{"formula": "GdCu2", "sg": "Imma", "xc": "r2SCAN meta-GGA", "total spin moment [μB per formula unit]": 0.00}
{"formula": "Fe4TiZr3H4", "sg": "Fmm2", "xc": "r2SCAN meta-GGA", "remark": "doubtful; another spin order may be lower", "total spin moment [μB per formula unit]": 4.25}
{"formula": "VZrS2Se2", "sg": "P-6m2", "xc": "HSE06+D3(BJ)", "remark": "another spin order may be lower", "total spin moment [μB per formula unit]": 1.10}
{"formula": "ZnGaON", "sg": "Pmn21", "xc": "r2SCAN+rVV10", "total spin moment [μB per formula unit]": 0.00}
{"formula": "VTiS3Se", "sg": "P3m1", "xc": "r2SCAN+rVV10", "remark": "another spin order may be lower", "total spin moment [μB per formula unit]": 0.94}
{"formula": "Mo2AlC", "sg": "P-6m2", "xc": "r2SCAN meta-GGA", "total spin moment [μB per formula unit]": 0.00}
{"formula": "Ni2O3", "sg": "R-3c", "xc": "AM05", "total spin moment [μB per formula unit]": 0.00}
{"formula": "SnB2MoO6", "sg": "R-3", "xc": "r2SCAN meta-GGA", "remark": "another spin order may be lower", "total spin moment [μB per formula unit]": 2.0}